With DFT-r2SCAN, we obtain for NbO5V in I-4 a bulk modulus B of 47 GPa.

With DFT-r2SCAN, we obtain for SrPb2NpO6 in R3 a magnetic moment on the neptunium atom of 1.03 μB.

Calculations on Al4Co2O12Zn3 in C2/m with r2SCAN+U yield an oxygen 2p occupation number per atom of 5.2 and a VBM-referenced center of mass of the occupied O 2p partial DOS of -3.00 eV.

With r2SCAN+rVV10, we obtain for AuLaS in P6_3/mmc a magnetic moment of 0.00 μ_B/atom.

Calculations on BaBi2MgSr in Cmc2_1 with r2SCAN+rVV10 yield a Sr quadrupolar coupling constant CQ (absolute value) of 19.8 MHz, a maximum strontium nuclear quadrupole resonance (NQR) frequency of 3.29 MHz, a Vzz(Mg) of 0.75 ×10²¹ V/m², a Mg-site field-gradient asymmetry parameter of 0.97, a Mg quadrupolar coupling constant CQ (absolute value) of 3.61 MHz and a maximum magnesium nuclear quadrupole resonance (NQR) frequency of 0.959 MHz.

With DFT-r2SCAN, we obtain for Mg6RhSn2 in P-62m an unscreened Drude plasma energy of 4.69 eV, a minimum Drude plasma frequency over polarization directions of 3.95 eV, a lowest-energy plasmon of 12.23 eV, a localised surface plasmon Q factor (−ε1/ε2) for 633 nm light of 0.04, a solar absorptivity of the opaque material of 37 % and a luminous transmittance T_lum for a 10 nm thin film of 16 %.

Calculations on N15Ru16Sc15 in P3 (treated as non-magnetic) with DFT-r2SCAN yield an atomic volume of 12.4 Å3/atom.

With DFT-r2SCAN, we obtain for Pr4MgCo in F-43m a density of states at the Fermi level of 0.78 per eV per atom.

Calculations on CsSScTe in R3m with rSCAN (remark: doubtful: it includes the strain energy of another functional's geometry) yield a formation energy per atom of -1.67 eV per atom.

Calculations on CeO9Rb3U2 in P3m1 with DFT-HSE06 yield a magnitude of the largest U magnetic moment within atomic spheres of 0.88 μB.

With r2SCAN+rVV10, we obtain for Cs3SrPb2Cl9 in P-3m1 an energy above hull (E_hull) of 36 meV/atom, a cohesive energy per atom of 3.58 eV per atom, a density ρ of 3.78 g cm⁻³ and an E_form (SOC) of -2.052 eV per atom.

With r2SCAN+rVV10, we obtain for PdSbSe4 in C2/m a maximum ρλ over the transport axes of 31.5 ×10⁻¹⁶ Ω m².